rhombohedral Nb2V9Zr (R-3m) | r2SCAN | CIE L*: 82 | a*: -1 | yellowness (b*): 1 | CIELAB chroma C*: 2
hexagonal Al3Ge2Mg3Zn (P-62m) | r2SCAN | CIE L*: 83 | a*: -1 | yellowness (b*): -6 | CIELAB chroma C*: 7
tetragonal HfPdRh2 (P4/mmm) | r2SCAN | CIE L*: 73 | a*: 1 | yellowness (b*): -12 | CIELAB chroma C*: 12
monoclinic C2K2O6Tl (C2/m) | r2SCAN | CIE L*: 39 | a*: 23 | yellowness (b*): -2 | CIELAB chroma C*: 23
orthorhombic B3HfV (Cmcm) | r2SCAN | CIE L*: 76 | a*: 3 | yellowness (b*): 1 | CIELAB chroma C*: 3
hexagonal B4TaU (P6/mmm) | r2SCAN | CIE L*: 79 | a*: 1 | CIELAB chroma C*: 2
orthorhombic Al2Au3Cu2 (Immm) | r2SCAN | CIE L*: 83 | a*: 0.00 | yellowness (b*): 1 | CIELAB chroma C*: 1
ScMgZnAl (Pmmm) | r2SCAN | CIE L*: 80 | a*: -1 | yellowness (b*): 2 | CIELAB chroma C*: 2
rhombohedral BBa2Pd6Si (R-3m) | r2SCAN | CIE L*: 76 | a*: -1 | yellowness (b*): 6 | CIELAB chroma C*: 6
hexagonal AsCHfNb (P-6m2) | r2SCAN | CIE L*: 75 | a*: 4 | yellowness (b*): 7 | CIELAB chroma C*: 8
tetragonal Ni2S2Tl (I4/mmm) | r2SCAN | CIE L*: 66 | a*: -12 | CIELAB chroma C*: 14
cubic IrSbV6 (Pm-3) | r2SCAN | CIE L*: 85 | a*: -1 | yellowness (b*): 2 | CIELAB chroma C*: 2
Y3Ir2Pd (Cmmm) | r2SCAN | CIE L*: 76 | a*: 6 | yellowness (b*): 14 | CIELAB chroma C*: 15
SrMg3Ga (P21/m) | r2SCAN | CIE L*: 85 | a*: -1 | yellowness (b*): -2 | CIELAB chroma C*: 3
In14GaBi (P4/mmm) | r2SCAN | CIE L*: 95 | a*: -1 | yellowness (b*): 0.00 | CIELAB chroma C*: 1
tetragonal Au4Ge3La2Sn (P-4m2) | r2SCAN | CIE L*: 78 | a*: 0.00 | yellowness (b*): 2 | CIELAB chroma C*: 2
orthorhombic CoPu3 (Cmcm) | r2SCAN | CIE L*: 82 | a*: 1 | yellowness (b*): 2 | CIELAB chroma C*: 2
La2RhIr4Ge3 (P-4m2) | r2SCAN | CIE L*: 75 | a*: 1 | yellowness (b*): 5 | CIELAB chroma C*: 5
La4As2PSe (P2/m) | r²SCAN+rVV10 | CIE L*: 62 | a*: 0.00 | yellowness (b*): 1 | CIELAB chroma C*: 1
orthorhombic Ir2MgPtY3Zn2 (Amm2) | r2SCAN | CIE L*: 79 | a*: 5 | yellowness (b*): 2 | CIELAB chroma C*: 5
Sr4MgFe3O12 (Im-3m) | r²SCAN+U | CIE L*: 59 | a*: -1 | yellowness (b*): -19 | CIELAB chroma C*: 19
W3Ga (Pm-3n) | r2SCAN | CIE L*: 80 | a*: 0.00 | yellowness (b*): 1 | CIELAB chroma C*: 1
hexagonal Ga2La6Pd (P-62m) | r2SCAN | CIE L*: 82 | a*: 0.00 | yellowness (b*): 4 | CIELAB chroma C*: 4
trigonal BiO6PdSn (P-31c) | r2SCAN | CIE L*: 58 | a*: -1 | yellowness (b*): 8 | CIELAB chroma C*: 8
orthorhombic Rh3Sc2Y3 (Cmcm) | r2SCAN | CIE L*: 75 | a*: 3 | yellowness (b*): 0.00 | CIELAB chroma C*: 3
orthorhombic ordered In0.5Ga0.5 (Pmmn) | r2SCAN | CIE L*: 96 | a*: 0.00 | yellowness (b*): 0.00 | CIELAB chroma C*: 1
tetragonal Ge3IrLa (I4mm) | r2SCAN | CIE L*: 78 | a*: 1 | yellowness (b*): 3 | CIELAB chroma C*: 4
orthorhombic BaGe2Ni2 (Cmcm) | r2SCAN | CIE L*: 72 | a*: 2 | yellowness (b*): 3 | CIELAB chroma C*: 4
full-Heusler CrFe2Ga | r2SCAN | CIE L*: 79 | a*: 3 | yellowness (b*): 0.00 | CIELAB chroma C*: 3
cubic CEuRh3 (Pm-3m) | r2SCAN | CIE L*: 79 | a*: -4 | yellowness (b*): 4 | CIELAB chroma C*: 6
tetragonal LaTe2 (lanthanum ditelluride) (P4/nmm) | r²SCAN+rVV10 | CIE L*: 59 | a*: 2 | yellowness (b*): -9 | CIELAB chroma C*: 9
orthorhombic ordered In1.5Ga0.5Sn (Cmmm) | r2SCAN | CIE L*: 93 | a*: 0.00 | yellowness (b*): 0.00 | CIELAB chroma C*: 0.00